DFT results

compound, space group, system, theory, remark, result
monoclinic NiGeP3, "Cc, monoclinic", -, r²SCAN, -, 3d-projected electron count per Ni site in the occupied bands 8.8; occupied Ni 3d band center relative to the Fermi level -3.16 eV; 4s-projected electron count per Ge site in the occupied bands 1.6; occupied Ge 4s band center relative to the Fermi level -8.75 eV; 4p-projected electron count per Ge site in the occupied bands 2.6; occupied Ge 4p band center relative to the Fermi level -4.38 eV
perovskite RbCoF3, -, -, r2SCANh, in its own antiferromagnetic order, magnetic moment per atom 0.00 μ_B/atom
tetragonal ZnHfN2, "I-42d, tetragonal", mobile electrons, r2SCAN + SOC, -, maximum PF/τ at 600 K with a Seebeck coefficient of at least 100 μV/K in magnitude 9.9 ×10¹⁰ W/(m K² s); maximum PF/τ at 900 K with a Seebeck coefficient of at least 100 μV/K in magnitude 23 ×10¹⁰ W/(m K² s)
triclinic Bi3V16O32, "P1, triclinic", -, r2SCAN+U, -, density 5.57 g/cm³; energy relative to competing phases 13 meV atom⁻¹
Lu2Sc2C3, I213, "temperature: 600, bands: hse06, carriers: holes, doping: 19", "AMSET without the carriers' screening of phonons (r2SCAN's bands fitted to HSE06's, with spin-orbit coupling)", -, "AMSET thermopower at 600 K for 10¹⁹ cm⁻³ hole doping 305 μV/K; (S²σ)_max for hole doping (AMSET, T = 600 K) 26.3 μW/(cm K²); (S²σ)_max for hole doping along the highest-PF axis (AMSET, T = 600 K) 26.3 μW/(cm K²); p-type power factor anisotropy at 600 K (AMSET, best-axis peak over worst-axis value at the same doping) 1.0; ZT_max (p-type, T = 600 K, κ_ph assumed) 0.75"
hexagonal HfTa6Sn6, "P6/mmm, hexagonal", -, r²SCAN, -, mean imaginary part of the interband dielectric function from 800 to 2500 nm 36
CdGaAlSe3S, P1, -, r2SCAN+rVV10, -, splitting of the top two valence bands 0.01 eV
Rb2PtS2(011) [Immm]/Sr2NBr(0001) [R-3m] interface, -, -, r2SCAN+rVV10 with HSE06 band edges, -, barrier height for holes going from Rb2PtS2 to Sr2NBr 1.58 eV; barrier height for electrons going from Sr2NBr to Rb2PtS2 1.11 eV
CdGa2Te2Se2, C2, -, r2SCAN+rVV10, -, C11 74.8 GPa; C12 30.7 GPa; C13 14.0 GPa; C22 49.9 GPa; C23 31.3 GPa; C33 60.0 GPa
monoclinic Ba6SbPo2I3, "C2/m, monoclinic", -, r2SCAN+rVV10, -, plasma frequency 2.98 eV; square root of the mean-square Fermi velocity 6.29 ×10⁵ m/s; figure of merit ρ_0λ 35.6 ×10⁻¹⁶ Ω m²; lowest free-carrier plasma energy 2.87 eV; maximum plasma frequency 3.06 eV; resistivity–mean free path product along the best axis 33.9 ×10⁻¹⁶ Ω m²
monoclinic ScTeSe4(20-1) surface, "C2/m, monoclinic", -, rev-vdW-DF2, -, work function Φ 5.09 eV
triclinic Tl2GeS3, "P-1, triclinic", -, r²SCAN, -, bulk elastic modulus 17 GPa
orthorhombic BaCo2Ge2, "Fddd, orthorhombic", -, r²SCAN, -, calculated bandgap 0.00 eV
Cs2Rb3Br5, C2/m, "Ba on Cs's site, in the growth that favours it most", r2SCAN+rVV10 with HSE06 band edges, -, formation energy in the +1 charge state with the Fermi level at the valence band maximum -4.53 eV; formation energy in the 0 charge state with the Fermi level at the valence band maximum 0.45 eV
monoclinic K5AtO6, "C2/m, monoclinic", -, r2SCAN shifted to the HSE06 gap, -, zero-frequency electronic refractive index 1.75; ε_∞ 3.06; refractive index at 589 nm 1.80; birefringence in the long-wavelength limit 0.011; birefringence value (Δn) at λ = 589 nm 0.014; photon energy at which the direct absorption coefficient reaches 1 μm⁻¹ 3.18 eV
monoclinic AgAuTe4, "P2/c, monoclinic", mobile electrons, r2SCAN + SOC, "The undoped crystal's own electrons and holes change the coefficient by 10 μV/K or more up to 10¹⁹ per cm³ at 300 K, up to 10²⁰ at 600 K and up to 10²⁰ at 900 K, and the second set's often at heavier doping and lower temperature too. Those values, of which some even have their sign reversed, hang on the overlap, and on giving electrons and holes the same relaxation time. r2SCAN can close a real gap. HSE06 gives these bands a gap of 0.05 eV", Seebeck coefficient at room temperature and a carrier concentration of 1e+18 cm⁻³ 2 μV/K; Seebeck coefficient at room temperature and a carrier concentration of 1e+19 cm⁻³ -9 μV/K; Seebeck coefficient at room temperature and a carrier concentration of 1e+20 cm⁻³ -67 μV/K; Seebeck coefficient at room temperature and a carrier concentration of 1e+21 cm⁻³ -39 μV/K